DFT results

Calculations on holes in strontium calcium sulfide (SrCa₃S₄) in Cmmm, No. 65 with r2SCAN + SOC yield a highest power factor over relaxation time (300 K) of 9.5 ×10¹⁰ W/(m K² s), a highest power factor over relaxation time (600 K) of 31 ×10¹⁰ W/(m K² s) and a highest power factor over relaxation time (900 K) of 53 ×10¹⁰ W/(m K² s).
Calculations on intermetallic Sc₄CoGa in C2/c, No. 15 with DFT-r2SCAN yield a states at the Fermi level of 0.77 per eV per atom.
With r2SCAN+rVV10, we obtain for wurtzite InAs in P63mc a rms displacement along one axis at 0 K (In) of 0.042 Å and a rms displacement along one axis at 0 K (As) of 0.043 Å.
Calculations on sodium lithium potassium sulfide (NaLiK₂S₂) in C2, No. 5 with DFT-r2SCAN yield a hole mass (harmonic mean over directions) of 1.099 m_e.
With r2SCAN+rVV10, we obtain for ScSbTe₃ in Pnma, No. 62 a mean Bader charge (Sc) of 1.68 e, a mean Bader charge (Sb) of 0.62 e and a mean Bader charge (Te) of -0.76 e.
Calculations on Ca on Hf's site next to Mg on Hf's site in monoclinic HfO2 in P21/c with PBE0 (remark: the host may rearrange around Ca_Hf–Mg_Hf(0); the host may rearrange around Ca_Hf(0)) yield a binding energy (positive if they attract) (Ca_Hf(0) + Mg_Hf(0) → Ca_Hf–Mg_Hf(0)) of 1.07 eV.
With PET-OMat-S (machine-learned potential), we obtain for intermetallic Au₃Ag in Pmm2, No. 25 (at 3 GPa) a lowest optical phonon at the zone centre (negative if imaginary) of 44.97 cm⁻¹.
With DFT-r2SCAN, we obtain for amorphous tungsten-tantalum-boron alloy (58 at.% W, 15 at.% Ta and 27 at.% B) (remark: a learned potential made the glass) a harmonic heat capacity (500 K) of 0.171 J/(g K) and a harmonic heat capacity (600 K) of 0.174 J/(g K).
Calculations on intermetallic LiZr₃In₄ in P4/mmm, No. 123 with DFT-r2SCAN yield a volume of 20.9 Å³ per atom.
With DFT-r2SCAN, we obtain for KBS₄O₁₄ in Cc, No. 9 a mean Bader charge (K) of 0.93 e, a mean Bader charge (B) of 2.45 e, a mean Bader charge (S) of 3.96 e and a mean Bader charge (O) of -1.37 e.
With DFT-r2SCAN, we obtain for the (101) surface of strontium copper oxide (SrCu₂O₃) in Cmmm, No. 65 (top layer SrCu₂O₃, then SrCu₂O₃) an outer atoms move out from slab middle (Cu) of -0.20 Å and an outer atoms move out from slab middle (Sr) of -0.06 Å.
Calculations on intermetallic V₃RhIr₂ in P4/mmm, No. 123 with DFT-r2SCAN yield an absorption of a small sphere in water (400 to 700 nm) of 7.8 μm²/μm³ and an absorption of a small sphere in water (700 to 1350 nm) of 3.8 μm²/μm³.
Calculations on aluminum molybdate in Pbcn, No. 60 with r2SCAN with HSE06 band edges yield a p type limit above valence band of 1.44 eV.
With revTPSS, we obtain for intermetallic MgSc₂Fe in P4/mmm, No. 123 (+1% biaxial strain in the (001) plane) (remark: doubtful) a mean Fermi velocity of 3.260 10⁵ m/s.
With r2SCAN+rVV10, we obtain for the (010) surface of cesium copper sulfide (CsCuS₄) in P2₁2₁2₁, No. 19 (top layer S, then S (out of CsS), Cs (out of CsS) and CuS) a filled surface states above valence top of 0.63 eV, an empty surface states below conduction bottom of 0.17 eV and a tensile surface stress averaged over directions of 0.0 N/m.
Calculations on LiLuPdSn in F-43m (on the lattice of LiLuNiSn) with MACE-MPA-0 (machine-learned potential) yield a lowest optical phonon at the zone centre (negative if imaginary) of 150.2 cm⁻¹.